* monoclinic H$_{2}$O$_{9}$Si$_{2}$Zn$_{4}$ [Cm, No. 8]: r2SCAN volume 13.2 Å³/atom
* tetragonal GdO$_{8}$PrV$_{2}$ [I$\bar{4}$m2, No. 119]: r2SCAN volume 14.3 Å³/atom